First-principles data

[r2SCAN+rVV10, for the best-conducting or the mean polarisation] trigonal Ti2CBr2 in #164: energy of the lowest plasmon for the best-conducting or the mean polarisation = 1.61 eV
[r2SCAN, for the best-conducting or the mean polarisation] orthorhombic LuNiGa2 in #63 (remark: above a zero of ε1 at 1.28 eV that is too damped to count): energy of the lowest plasmon for the best-conducting or the mean polarisation = 14.92 eV
[r2SCAN, for the best-conducting or the mean polarisation] rhombohedral BiSn2Te2 in #160: energy of the lowest plasmon for the best-conducting or the mean polarisation = 14.91 eV
[r2SCAN, for the best-conducting or the mean polarisation] MgPd2Sn in Cmcm (remark: above a zero of ε1 at 9.91 eV that is too damped to count): energy of the lowest plasmon for the best-conducting or the mean polarisation = 10.70 eV
[r2SCAN+rVV10, for the best-conducting or the mean polarisation] orthorhombic Ca3Zn2Ga2 in #71, wavelength: 633, thickness: 10: energy of the lowest plasmon for the best-conducting or the mean polarisation = 12.22 eV
[r2SCAN, for the best-conducting or the mean polarisation] orthorhombic LiZnIn in #51: energy of the lowest plasmon for the best-conducting or the mean polarisation = 11.81 eV
[PBEsol, for the best-conducting or the mean polarisation] tetragonal BaIn3Sn in #107, wavelength: 250, thickness: 10: energy of the lowest plasmon for the best-conducting or the mean polarisation = 10.40 eV
[r2SCAN, for the best-conducting or the mean polarisation] cubic AcHfO3 in #221: energy of the lowest plasmon for the best-conducting or the mean polarisation = 2.42 eV
[PBEsol, for the best-conducting or the mean polarisation] cubic Sc2AlGe in #225, wavelength: 250, thickness: 10: energy of the lowest plasmon for the best-conducting or the mean polarisation = 14.86 eV
[r2SCAN, for the best-conducting or the mean polarisation] tetragonal SrHg2Al2 in #139 (remark: above a zero of ε1 at 1.32 eV that is too damped to count): energy of the lowest plasmon for the best-conducting or the mean polarisation = 10.26 eV
[r2SCAN, for the best-conducting or the mean polarisation] orthorhombic Mg6SbP2 in #71 (remark: above a zero of ε1 at 2.91 eV that is too damped to count): energy of the lowest plasmon for the best-conducting or the mean polarisation = 13.86 eV
[PBE, for the best-conducting or the mean polarisation] trigonal Cs2AuC6 in #164, wavelength: 633, thickness: 10: energy of the lowest plasmon for the best-conducting or the mean polarisation = 1.75 eV
[r2SCAN+rVV10, for the best-conducting or the mean polarisation] HgTaS2 in P63/mmc: energy of the lowest plasmon for the best-conducting or the mean polarisation = 1.45 eV
[r2SCAN, for the best-conducting or the mean polarisation] tetragonal CsMg2Bi2 in #139, wavelength: 1550, thickness: 10: energy of the lowest plasmon for the best-conducting or the mean polarisation = 3.80 eV
[r2SCAN, for the best-conducting or the mean polarisation] IrGaGe in F-43m: energy of the lowest plasmon for the best-conducting or the mean polarisation = 19.66 eV
[r2SCAN+rVV10, for the best-conducting or the mean polarisation] orthorhombic Ca2Hg in #62: energy of the lowest plasmon for the best-conducting or the mean polarisation = 3.29 eV
[r2SCAN+rVV10, for the best-conducting or the mean polarisation] BaMg2RhH8 in P-3m1: energy of the lowest plasmon for the best-conducting or the mean polarisation = 1.69 eV
[r2SCAN+rVV10, for the best-conducting or the mean polarisation] monoclinic Y2C2Se in #12: energy of the lowest plasmon for the best-conducting or the mean polarisation = 2.67 eV
[r2SCAN, for the best-conducting or the mean polarisation] hexagonal CaInGa in #186: energy of the lowest plasmon for the best-conducting or the mean polarisation = 12.29 eV
[r2SCAN, for the best-conducting or the mean polarisation] tetragonal BaPd2P4 in #139: energy of the lowest plasmon for the best-conducting or the mean polarisation = 14.06 eV
[r2SCAN, for the best-conducting or the mean polarisation] Ni2Ge in Pnma: energy of the lowest plasmon for the best-conducting or the mean polarisation = 20.31 eV
[r2SCAN, for the best-conducting or the mean polarisation] C15 HfZn2 in Fd-3m (remark: above a zero of ε1 at 2.85 eV that is too damped to count): energy of the lowest plasmon for the best-conducting or the mean polarisation = 14.66 eV
[r2SCAN, for the best-conducting or the mean polarisation] orthorhombic YGe2 in #65: energy of the lowest plasmon for the best-conducting or the mean polarisation = 15.93 eV
[r2SCAN+rVV10, for the best-conducting or the mean polarisation] tetragonal SrMg2In2 in #139: energy of the lowest plasmon for the best-conducting or the mean polarisation = 10.94 eV